First-principles data

With r²SCAN, we obtain for CrCoP2 (P21/m) a logarithmic volume derivative of the magnetic moment of 1.73 and a bulk modulus (K) of 124 GPa.
With r²SCAN, we obtain for tetragonal BaCa$_{4}$Mg (P4/mmm, No. 123) a logarithmic volume derivative of the magnetic moment of -0.48 and a bulk modulus (K) of 16.7 GPa.
With r²SCAN, we obtain for monoclinic Cu$_{2}$PtO$_{4}$ (C2/m, No. 12) a logarithmic volume derivative of the magnetic moment of 0.06 and a bulk modulus (K) of 101 GPa.
With r²SCAN, we obtain for Ag6MnGeS8 (F-43m) a logarithmic volume derivative of the magnetic moment of 2.40 and a bulk modulus (K) of 61.7 GPa.
With r²SCAN, we obtain for monoclinic Hf$_{3}$Ti$_{2}$In$_{4}$ (C2/m, No. 12) a logarithmic volume derivative of the magnetic moment of 1.66 and a bulk modulus (K) of 102 GPa.
Calculations on hexagonal Ti$_{2}$RhPtGa$_{2}$ (P-6m2, No. 187) with r²SCAN yield a logarithmic volume derivative of the magnetic moment of 3.58 and a bulk modulus (K) of 161 GPa.
Calculations on hexagonal Co$_{3}$Pd (P-6m2, No. 187) with r²SCAN yield a logarithmic volume derivative of the magnetic moment of 0.47 and a bulk modulus (K) of 202 GPa.
Calculations on MnPt3Se8 (R-3m) with r2SCAN+rVV10 yield a logarithmic volume derivative of the magnetic moment of 0.23 and a bulk modulus (K) of 30.1 GPa.
Calculations on hexagonal Co$_{6}$NiP$_{4}$ (P-6m2, No. 187) with r²SCAN yield a logarithmic volume derivative of the magnetic moment of 4.16 and a bulk modulus (K) of 231 GPa.
With r2SCAN+U, we obtain for orthorhombic CsFePO$_{4}$·6H$_{2}$O (Imm2, No. 44) a logarithmic volume derivative of the magnetic moment of 0.00 and a bulk modulus (K) of 42.9 GPa.
With r²SCAN, we obtain for Sr4InP (C2/c) a logarithmic volume derivative of the magnetic moment of -0.57 and a bulk modulus (K) of 21.9 GPa.
Calculations on hexagonal Ti$_{2}$Ir$_{2}$GaAl (P-6m2, No. 187) with r²SCAN yield a logarithmic volume derivative of the magnetic moment of 2.70 and a bulk modulus (K) of 185 GPa.
Calculations on CaLa3Bi2 (P-4m2) with r2SCAN+rVV10 yield a logarithmic volume derivative of the magnetic moment of 0.64 and a bulk modulus (K) of 47.6 GPa.
Calculations on orthorhombic La$_{4}$In$_{3}$Ge (Pmm2, No. 25) with r²SCAN yield a logarithmic volume derivative of the magnetic moment of -0.19 and a bulk modulus (K) of 52.4 GPa.
Calculations on cubic VMnFeGa (F-43m, No. 216) with r²SCAN yield a logarithmic volume derivative of the magnetic moment of 1.08.
Calculations on orthorhombic RhPt$_{2}$ (Immm, No. 71) with r²SCAN yield a logarithmic volume derivative of the magnetic moment of 3.53 and a bulk modulus (K) of 247 GPa.
Calculations on tetragonal NdMn$_{12}$ (I-4m2, No. 119) with r²SCAN (remark: 4f moments left out) yield a logarithmic volume derivative of the magnetic moment of 0.67 and a bulk modulus (K) of 64.5 GPa.
Calculations on cubic Eu$_{3}$Ni$_{4}$Ga$_{4}$ (I-43m, No. 217) with r²SCAN yield a logarithmic volume derivative of the magnetic moment of 0.03 and a bulk modulus (K) of 85.2 GPa.
Calculations on rhombohedral YV$_{6}$Sn$_{4}$ (R-3m, No. 166) with r²SCAN yield a logarithmic volume derivative of the magnetic moment of 3.36 and a bulk modulus (K) of 108 GPa.
Calculations on orthorhombic GdVO$_{3}$ with r2SCAN+U yield a logarithmic volume derivative of the magnetic moment of 0.07 and a bulk modulus (K) of 194 GPa.
With r²SCAN, we obtain for orthorhombic Ni$_{3}$Pt (Pmmn, No. 59) a logarithmic volume derivative of the magnetic moment of 0.79 and a bulk modulus (K) of 214 GPa.